[r²SCAN+rVV10] C10H8N6 (P21): shear modulus = 7.4 GPa, Young's modulus = 19.1 GPa, Poisson ratio = 0.30, density = 1.58 g/cm³, hydrostatic bulk modulus = 15.2 GPa, universal anisotropy index = 5.6
[r2SCAN] BaPt5 (P6/mmm): shear modulus = 66.7 GPa, Young's modulus = 176 GPa, Poisson ratio = 0.32, density = 15.9 g/cm³, hydrostatic bulk modulus = 161 GPa, universal anisotropy index = 0.18; vs lab value: density 16.21 g/cm³ (CaCu5 type, X-ray density, X-ray powder diffraction)
[r²SCAN+rVV10] Ga2S (P-3m1): shear modulus = 34 GPa, Young's modulus = 84 GPa
[r2SCAN] Na3BS3 (C2/c): shear modulus = 16 GPa, Young's modulus = 38 GPa
[r2SCAN] LaPt4Zn (P-6m2): shear modulus = 51.4 GPa, Young's modulus = 140 GPa, Poisson ratio = 0.36, density = 14.8 g/cm³, hydrostatic bulk modulus = 172 GPa, universal anisotropy index = 0.99
[r²SCAN+rVV10] CsAg2I3 (Pnma): shear modulus = 6.0 GPa, Young's modulus = 15.8 GPa, Poisson ratio = 0.32, density = 5.24 g/cm³, hydrostatic bulk modulus = 13.5 GPa, universal anisotropy index = 0.99
[r2SCAN] Li3LuI6 (C2): shear modulus = 8 GPa, Young's modulus = 19 GPa
[r²SCAN+U] CuPtF4 (P-1): shear modulus = 20 GPa, Young's modulus = 53 GPa
[r²SCAN+U] MgMnGeO4 (Pnma): shear modulus = 56.1 GPa, Young's modulus = 146 GPa, Poisson ratio = 0.30, density = 4.40 g/cm³, hydrostatic bulk modulus = 119 GPa, universal anisotropy index = 0.43
[r2SCAN] Ta2TeO8 (P2_1/c): shear modulus = 92 GPa, Young's modulus = 222 GPa
[r²SCAN+U] NiPtF6 (P-31c): shear modulus = 34.1 GPa, Young's modulus = 87.1 GPa, Poisson ratio = 0.28, density = 6.51 g/cm³, hydrostatic bulk modulus = 64.4 GPa, universal anisotropy index = 0.67; vs lab value: NiPtF6 (LiSbF6 type, R-3): density 6.35 g/cm³ (powder)
[r2SCAN] Ti4Nb2V2Re4Hg3 (Cmmm): shear modulus = 70 GPa, Young's modulus = 182 GPa
[r2SCAN] Ba5Ga2Sb (I4/mcm): shear modulus = 13.8 GPa, Young's modulus = 34.6 GPa, Poisson ratio = 0.25, density = 4.84 g/cm³, hydrostatic bulk modulus = 23.1 GPa, universal anisotropy index = 0.51
[r2SCAN] Ca5Ag4Sn (P4/mmm): shear modulus = 17.6 GPa, Young's modulus = 46.2 GPa, Poisson ratio = 0.31, density = 4.86 g/cm³, hydrostatic bulk modulus = 40.8 GPa, universal anisotropy index = 0.53
[r2SCAN] Mg2Ir2Sn (Immm): shear modulus = 50.5 GPa, Young's modulus = 133 GPa, Poisson ratio = 0.31, density = 10.1 g/cm³, hydrostatic bulk modulus = 103 GPa, universal anisotropy index = 1.7
[r2SCAN] Mg2AsN3 (Cmc21): shear modulus = 77 GPa, Young's modulus = 196 GPa